Computed values

According to TASK, Y2S2Se (Immm) has a hole mass (harmonic mean over directions) of 0.788 m_e.
According to DFT (r2SCAN), Ca1 F8 Sr3 (I4/mmm) has a mean Bader charge (Sr) of 1.72 e, a mean Bader charge (Ca) of 1.71 e and a mean Bader charge (F) of -0.86 e.
According to a dielectric-dependent hybrid + spin-orbit coupling, the interface of PbHf0.25Ti0.75O3 with Ba0.5Sr0.5Zr0.25Ti0.75O3, coherently strained to (001)-oriented SrTiO3 has a hole barrier from the first layer into the second of 1.212 eV, a computed first layer's gap of 2.447 eV and a computed second layer's gap of 3.615 eV.
According to DFT (r2SCAN), Ca2 Ge3 Ni1 Pt4 (P-4m2) has an absorption of a small sphere in water (400 to 700 nm) of 22 μm²/μm³ and an absorption of a small sphere in water (700 to 1350 nm) of 5.8 μm²/μm³.
According to DFT (r2SCAN), Al5 Ba2 Ga3 (Ibam) has a volume of 22.8 Å³ per atom.
At the DFT (r2SCAN) level, Al1 N1 O1 Zn1 (Pca21) (remark: signs depend on the cell's orientation) shows an ions' part of the Pockels coefficient (r33) of -1.83 pm/V, an ions' part of the Pockels coefficient (r51) of 1.45 pm/V, an ions' part of the Pockels coefficient (r13) of 0.77 pm/V, an ions' part of the Pockels coefficient (r23) of -1.09 pm/V and an ions' part of the Pockels coefficient (r42) of 0.29 pm/V.
According to DFT (r2SCAN), As1 Se1 Y1 (P4/nmm) has a mean Bader basin volume (Y) of 14.7 Å³, a mean Bader basin volume (As) of 23.6 Å³ and a mean Bader basin volume (Se) of 28.6 Å³.
According to HSE06 + spin-orbit coupling, Pd2 Sb1 Y1 (Fm-3m) has a undoped conductivity over relaxation time (300 K) of 190 ×10¹⁸ per Ω m s, a undoped conductivity over relaxation time (600 K) of 190 ×10¹⁸ per Ω m s and a undoped conductivity over relaxation time (900 K) of 190 ×10¹⁸ per Ω m s.
At the hybrid DFT (HSE06) level, Fr1 Mg4 Sb3 (P4/mmm) shows a computed least direct gap of 1.55 eV, a computed band gap with spin-orbit coupling of 1.20 eV and a computed least direct gap with spin-orbit coupling of 1.32 eV.
At the hybrid DFT (HSE06) level, Mg2 Pd3 Pt1 (Cmmm) (biaxially strained by +0.75% in the (001) plane) shows a volume of 15.5 Å³ per atom.
According to r2SCAN+U+rVV10, Cl6 Li1 Rb2 Ti1 (C2/m) has an energy above hull of 0.0 meV/atom and a density of 2.91 g/cm³.
According to DFT (r2SCAN), Ba2 Bi1 Ga3 Pt4 (P-4m2) has a plasma frequency of 3.93 eV, a rms Fermi velocity of 5.73 ×10⁵ m/s, a resistivity times mean free path of 19.5 ×10⁻¹⁶ Ω m², a lowest plasma frequency of 2.01 eV, a highest plasma frequency of 4.59 eV and a resistivity times mean free path along best axis of 14.4 ×10⁻¹⁶ Ω m².
According to DFT (r2SCAN), Sc3RhInAl2Ge2 (Amm2) has an absorption of a small sphere in water (400 to 700 nm) of 10 μm²/μm³ and an absorption of a small sphere in water (700 to 1350 nm) of 3.9 μm²/μm³.
According to hybrid DFT (HSE06), Mo1 Ni1 Np1 O6 (P-31c) has a computed band gap of 1.03 eV.
According to r2SCAN shifted to the HSE06 gap, Ba3 Lu2 O6 (I4/mmm) has a refractive index at long wavelengths of 1.95, an electronic permittivity of 3.79, a refractive index at 589 nm of 1.99, a birefringence at long wavelengths of 0.078, a birefringence at 589 nm of 0.088 and a Abbe number of 33.
At the r2SCAN+rVV10 level, C18H2BrClF10 (P-1) shows a quadrupole coupling size (Cl) of 72.2 MHz and a highest NQR line (Cl) of 36.2 MHz.
According to r2SCAN+U, Fe1 O6 V2 (P42nm) has a mean Bader charge (Fe) of 1.97 e, a mean Bader charge (V) of 2.33 e and a mean Bader charge (O) of -1.10 e.
At the DFT (r2SCAN) level, Cr8 Nb3 Ta1 (P3m1) shows an elastic constant (C11) of 358 GPa, an elastic constant (C12) of 192 GPa, an elastic constant (C13) of 186 GPa, an elastic constant (C33) of 376 GPa, an elastic constant (C44) of 59.3 GPa and an elastic constant (C14) of -0.2 GPa.
According to r2SCAN-L, Al5 Ga1 N6 (P31m) has a mean electron mass of 0.31 electron masses.
According to DFT (r2SCAN), Fr3 H6 Mn1 (Fm-3m) has a plasma frequency of 1.86 eV, a rms Fermi velocity of 3.68 ×10⁵ m/s, a resistivity times mean free path of 54.4 ×10⁻¹⁶ Ω m² and a spin polarisation of current of 99 %.
At the DFT (r2SCAN) level, Ca1 K2 O7 P2 (P21/c) shows a gap slope with pressure of 98.5 meV/GPa, a computed gap slope with log volume of -4.50 eV, a computed least direct gap slope with log volume of -4.50 eV and a hydrostatic bulk modulus of 45.7 GPa.
At the r2SCAN+rVV10 level, Ba3 Ge2 Sb2 (Immm) shows an interband ε2 (3 eV) of 11 and an interband ε2 (5 eV) of 7.1.
At the DFT (r2SCAN) level, Co1 Sn2 Y8 (C2/m) shows a mean Bader charge (Y) of 0.93 e, a mean Bader charge (Co) of -2.73 e and a mean Bader charge (Sn) of -2.34 e.
At the r2SCAN+rVV10 level, Dy2O3(110) (Ia-3) on a RbDyS2(11-20) (R-3m) substrate shows a work of separation of 1.03 J/m², a shortest distance across of 2.18 Å and an interface dipole of -0.79 eV.
At the r2SCAN+rVV10 with HSE06 band edges level, a P antisite on the Sb site (P_Sb) in Cd2 P3 Sb1 Sn2 (C2) (optimal growth conditions for forming the defect) (remark: Its formation energy is below zero at every Fermi level, so either the crystal takes up this defect in bulk, or a competing phase that would limit it isn't listed) shows a formation energy with Fermi level at valence band top (charge 0) of -0.12 eV.
At the DFT-PBEsol level, TiAuCuZn (F-43m) shows a lowest optical phonon at the zone centre (negative if imaginary) of 110.0 cm⁻¹.
According to DFT (r2SCAN), Ba1 Ni3 Ta5 (R-3m) has a computed band gap of 0.00 eV.
At the DFT (r2SCAN) level, C2 Mo1 Ti2(010) (C2/m) (C2 Mo1 Ti2 termination above C2 Mo1 Ti2) shows a tensile surface stress averaged over directions of 2.0 N/m.
At the optB88-vdW level, SbS (P-3m1) shows a volume of 26.5 Å³ per atom.
At the DFT (r2SCAN) level, TaW4Si10 (I4/mmm) shows a reflectance (450 nm) of 52 %, a reflectance (550 nm) of 46 %, a reflectance (633 nm) of 44 % and a reflectance (650 nm) of 43 %.
According to DFT (r2SCAN), Al4 Cu1 Pd3 (R3) has a resistivity times mean free path along worst axis of 22.7 ×10⁻¹⁶ Ω m².
At the r2SCAN + spin-orbit coupling level, C30H36Cl4Mn2N6 (P-1) shows a magnetic anisotropy constant of 0.038 MJ/m³, a magnetic anisotropy energy of 0.094 meV per magnetic atom and a spin magnetisation of 0.15 T.